{"formula": "Heusler SnHfRu2", "sg": "Fm-3m", "xc": "r2SCAN meta-GGA", "frequency-pressure slope of the highest phonon mode [cm-1/GPa]": 2.0, "mode gamma of the highest-energy phonon": 1.91, "minimum phonon Gruneisen parameter with a low-frequency cutoff of 50 cm-1": 1.9, "K [GPa]": 217}
{"formula": "Mo3Se4", "sg": "R-3", "xc": "r2SCAN meta-GGA", "frequency-pressure slope of the highest phonon mode [cm-1/GPa]": 2.0, "mode gamma of the highest-energy phonon": 0.22, "minimum phonon Gruneisen parameter with a low-frequency cutoff of 50 cm-1": -3.0, "K [GPa]": 33}
{"formula": "ZrTi2Ni9", "sg": "R-3m", "xc": "r2SCAN meta-GGA", "frequency-pressure slope of the highest phonon mode [cm-1/GPa]": 2.8, "mode gamma of the highest-energy phonon": 1.92, "minimum phonon Gruneisen parameter with a low-frequency cutoff of 50 cm-1": 1.4, "K [GPa]": 203}
{"formula": "Sn2IrCa", "sg": "Cmcm", "xc": "r2SCAN meta-GGA", "frequency-pressure slope of the highest phonon mode [cm-1/GPa]": 5.0, "mode gamma of the highest-energy phonon": 2.02, "minimum phonon Gruneisen parameter with a low-frequency cutoff of 50 cm-1": 0.8, "K [GPa]": 82}